Within r2SCAN meta-GGA, Sc3TiAl4 in P4/mmm, No. 123 is found to have a cell volume (Z = 1) of 147.3 Å³ and a volume per atom of 18.41 Å³.

Hf5ZrZn2O2 in Amm2 was studied in DFT (PBEsol), where its volume of the unit cell equals 319.4 Å³, its number of formula units Z equals 2 and its volume per atom equals 15.97 Å³.

Mg5S4Te in R3m, No. 160 was studied in DFT (PBEsol), where its volume of the unit cell (hexagonal axes) equals 733.4 Å³, its number of formula units Z equals 3 and its volume per atom equals 24.45 Å³.

Within r2SCAN meta-GGA, GaF2 in Cmc2_1, No. 36 is found to have a unit-cell volume (24 atoms) of 329.3 Å³ and a volume per atom of 13.72 Å³.

MoNiCuAl in P4mm, No. 99 was studied in DFT (PBEsol), where its volume of the conventional unit cell equals 50.43 Å³, its number of atoms in the cell equals 4 and its volume per atom equals 12.61 Å³.

Within DFT (PBEsol), YNb in Cm, No. 8 is found to have a cell volume V (Z = 6) of 281.4 Å³.

Within r2SCAN meta-GGA, MnPd8Bi2 in Immm, No. 71 is found to have a cell volume (Z = 2) of 380.4 Å³ and a volume per atom of 17.29 Å³.

K2WO4 in C2/m was studied in BLYP, where its unit cell volume (Z = 4) equals 560.6 Å³ and its volume per atom equals 20.02 Å³.

Within r2SCAN meta-GGA, Ba2In3Sn in Cm is found to have a unit cell volume (Z = 2) of 399.8 Å³ and a volume per atom of 33.32 Å³.

Within MACE-MPA-0 (machine-learned potential), GeSi4C4Sn in Imm2, No. 44 is found to have a cell volume (20 atoms) of 261.5 Å³.

Heusler Ni2MgSn was studied in SevenNet-l3i5 (machine-learned potential), where its volume of the unit cell (Z = 4) equals 233.6 Å³.

AuTeI in P2_1/c, No. 14 was studied in DFT (PBE), where its unit cell volume (12 atoms) equals 452.4 Å³ and its volume per atom equals 37.70 Å³.